First-principles data

| formula | symmetry | system | theory | remark | result | lab value |
|---|---|---|---|---|---|---|
| Mg2Ni3Si | R-3m | -3% uniaxial strain along [0001], other dimensions held | PBEsol+DMFT | - | Sommerfeld parameter γ 6.078 mJ/(mol K²) | - |
| hexagonal Ta5CuGe3 | P63/mcm, hexagonal | element: Ge | a learned potential, harmonic, at constant volume, without any electrons' part, on a structure that the potential relaxed and DFT didn't | - | lattice specific heat Cv at 298 K (harmonic phonons, ML potential) 212.4 J/(mol K) | - |
| orthorhombic MgRu2P | Cmcm, orthorhombic | - | r2SCAN, quasi-harmonic to first order, at constant pressure, with the electrons' part, if any | - | Cp(300 K) from r2SCAN 89.6 J/(mol K) | - |
| tetragonal CoGe2 (cobalt digermanide) | I4/mcm, tetragonal | - | PBEsol+DMFT | - | Sommerfeld parameter γ 3.984 mJ/(mol K²) | - |
| orthorhombic Ni(O2)2F2 | Pca21, orthorhombic | - | r2SCAN+rVV10 | - | S_vib(50 K) 26.6 J/(mol K); S_vib(100 K) 70.0 J/(mol K); S_vib(200 K) 142.8 J/(mol K); S_vib(298 K) 196.0 J/(mol K); S_vib(600 K) 301.0 J/(mol K); S_vib(1000 K) 384.3 J/(mol K) | - |
| tetragonal AgAu | I41/amd, tetragonal | - | r2SCAN meta-GGA | - | energy above the convex hull 0.0 meV/atom; cohesive energy per atom 3.22 eV per atom; density of states at the Fermi energy 0.25 per eV per atom; band-structure Sommerfeld coefficient γ_band 1.20 mJ/(mol K²); mass per unit volume 14.55 g/cm^3; spin-orbit-corrected formation energy per atom -0.071 eV per atom | Ag0.5Au0.5 (alloy, Fm-3m): formation enthalpy -0.95 kcal/mol (solid solution) |
| amorphous Ge0.27Te0.73 | - | - | r2SCAN+rVV10 | a learned potential made the glass | vibrational entropy at 300 K 5.77 k_B per atom; ZPVE 19.6 meV/atom | - |
| orthorhombic Hf3NiP2 | Pnma, orthorhombic | - | PBEsol+DMFT at 600 K with a fixed double counting | - | share of the density of states projected onto magnetic ions at the poorer gap edge in dynamical mean-field theory (0 if there is no gap or a wide band sets it) 0.00 %; electronic heat capacity coefficient by DMFT 7.08 mJ/(mol K²) | - |